DFT results

Ho<sub>2</sub>CoGa<sub>8</sub> [P4/mmm] by r²SCAN -> mean atomic volume 17.4 Å^3/atom
BaTa<sub>6</sub>O<sub>16</sub> [Amm2], v<sub>Ba</sub> defect by r²SCAN with HSE06 band edges (remark: By its imaginary polar vibration the perfect crystal would distort at 0 K, and these numbers are for the undistorted form) -> 0–0 transition energy for electron capture starting from charge state -1 3.33 eV, relaxation energy for electron capture in charge state -1 1.22 eV, mean phonon energy of the q → q − 1 electron-capture transition with q = -1 58 meV, lower bound to the Huang-Rhys S factor for electron capture at a centre in charge state -1 21.2, classical electron capture barrier ΔE<sub>b</sub> (initial charge -1) 0.91 eV, E<sub>em</sub> (radiative e⁻ capture, initial charge -1) 2.11 eV